{"formula": "CoPt₂Cu₂", "sg": "R3m", "xc": "EAM (force field)", "unit cell volume (hexagonal axes) [Å³]": 188.7, "number of atoms in the cell": 15, "volume per atom [Å³]": 12.58}
{"formula": "Cu₃Pt₃Ru₄Ir₂O₂₄", "sg": "Cmmm", "xc": "r2SCAN meta-GGA", "volume of the unit cell [Å³]": 753.8, "number of formula units Z": 2}
{"formula": "Ag₄CoS₃", "sg": "I4/mmm", "xc": "r2SCAN+rVV10", "volume of the unit cell (Z = 2) [Å³]": 265.4}
{"formula": "NaSbSe₂", "sg": "C2/c", "xc": "r2SCAN+rVV10", "conventional cell volume [Å³]": 845.8, "number of formula units Z": 8, "volume per atom [Å³]": 26.43}
{"formula": "Ti₃Mo₂Al", "sg": "P4/mmm", "xc": "r2SCAN meta-GGA", "volume of the unit cell [Å³]": 95.99, "number of formula units Z": 1}
{"formula": "Al₃InGa₄P₆Sb₂", "sg": "Pm", "xc": "PET-OMat-S (machine-learned potential)", "volume of the conventional unit cell (16 atoms) [Å³]": 377.4}
{"formula": "NaCuF4", "sg": "P21/c", "xc": "DFT (PBE)", "cell volume (Z = 2) [Å³]": 168.6}
{"formula": "MnNi₂Pt₆", "sg": "C2/m", "xc": "r2SCAN meta-GGA", "volume of the conventional unit cell [Å³]": 256.9, "number of atoms in the cell": 18}
{"formula": "Ag₂CoF₇", "sg": "P1̄", "xc": "r2SCAN+U", "unit cell volume (Z = 1) [Å³]": 177.6}
{"formula": "Ta4W3", "sg": "P6/mmm", "xc": "r2SCAN meta-GGA", "unit cell volume [Å³]": 123.7, "number of formula units Z": 1}
{"formula": "SrAg₆F₈", "sg": "R3̄", "xc": "DFT (PBEsol)", "remark": "doubtful: it relaxed to a cell whose proportions differ from the given one's by over 8%", "unit-cell volume (hexagonal axes, Z = 3) [Å³]": 685.1}
{"formula": "FeOF", "sg": "Pmmn", "xc": "r2SCAN+rVV10", "unit-cell volume [Å³]": 65.16, "number of formula units Z": 2, "volume per atom [Å³]": 10.86}
{"formula": "Ir₂Cu₂Pd", "sg": "C2/m", "xc": "DFT-LDA", "cell volume [Å³]": 129.4, "number of formula units Z": 2, "volume per atom [Å³]": 12.94}
{"formula": "NbRhPdAu", "sg": "I4̄m2", "xc": "r2SCAN meta-GGA", "unit cell volume [Å³]": 125.0, "number of atoms in the cell": 8}
{"formula": "Cd₂Be₂S₃Se", "sg": "Amm2", "xc": "DFT (PBEsol)", "unit cell volume [Å³]": 313.7, "number of formula units Z": 2, "volume per atom [Å³]": 19.61}
{"formula": "Lu₁₄YAgBi₁₆O₄₈", "sg": "P1", "xc": "r2SCANh", "cell volume V [Å³]": 1240, "number of atoms in the cell": 80}
{"formula": "ordered Mg₀.₈Zn₀.₂Se", "sg": "I4/m", "xc": "MACE-MPA-0 (machine-learned potential)", "unit cell volume [Å³]": 410.8, "number of atoms in the cell": 20, "volume per atom [Å³]": 20.54}
{"formula": "Ca2In2S5", "sg": "Pnma", "xc": "r2SCAN meta-GGA", "volume of the conventional unit cell (Z = 4) [Å³]": 820.4}
{"formula": "Ge₂ZrTiO₆", "sg": "I4mm", "xc": "MACE-MPA-0 (machine-learned potential)", "unit-cell volume [Å³]": 283.4, "number of atoms in the cell": 20, "volume per atom [Å³]": 14.17}
{"formula": "Ce₆N₅", "sg": "C2/m", "xc": "r2SCAN meta-GGA", "cell volume V [Å³]": 396.2, "number of formula units Z": 2, "volume per atom [Å³]": 18.01}
{"formula": "HfW2Si6", "sg": "C222", "xc": "MS1", "unit cell volume [Å³]": 253.7, "number of atoms in the cell": 18, "volume per atom [Å³]": 14.09}
{"formula": "ScAu", "sg": "Pm3̄m", "xc": "r2SCAN meta-GGA", "unit-cell volume [Å³]": 38.76, "number of atoms in the cell": 2, "volume per atom [Å³]": 19.38}
{"formula": "ZnIn2SiN4", "sg": "Pna21", "xc": "r2SCAN meta-GGA", "cell volume V [Å³]": 406.7, "number of formula units Z": 4, "volume per atom [Å³]": 12.71}
{"formula": "WMoSSe₃", "sg": "Pmn2₁", "xc": "PBE+D3(BJ)", "cell volume V [Å³]": 230.6, "number of atoms in the cell": 12}
{"formula": "Au₃InGa₂Sb₂", "sg": "Pmm2", "xc": "PET-OMAD-S (machine-learned potential)", "unit cell volume (8 atoms) [Å³]": 185.6}
{"formula": "Ti₄TaCu₃", "sg": "P4/mmm", "xc": "SG4", "unit cell volume [Å³]": 118.2, "number of formula units Z": 1}
{"formula": "MgGa₂H₂F₆", "sg": "C2/m", "xc": "r2SCAN+rVV10", "volume of the conventional unit cell (Z = 2) [Å³]": 243.1}
{"formula": "K₃SeO₄F", "sg": "P4̄3m", "xc": "DFT (PBEsol)", "unit-cell volume [Å³]": 166.3, "number of atoms in the cell": 9, "volume per atom [Å³]": 18.48}
{"formula": "NaAgC₂", "sg": "P4/mmm", "xc": "r2SCAN meta-GGA", "unit cell volume [Å³]": 73.48, "number of atoms in the cell": 4}
{"formula": "Sr₃Au₆Zn₃AlGa₂", "sg": "F222", "xc": "PET-OMAD-S (machine-learned potential)", "conventional cell volume (Z = 4) [Å³]": 1258}
{"formula": "EuIr₂Si₂", "sg": "I4/mmm", "xc": "vdW-DF3-opt2", "cell volume (10 atoms) [Å³]": 169.7, "volume per atom [Å³]": 16.97}
{"formula": "Ca₂PtGaO₆", "sg": "R3̄", "xc": "DFT (PBEsol)", "volume of the conventional unit cell (hexagonal axes) [Å³]": 336.4, "number of formula units Z": 3}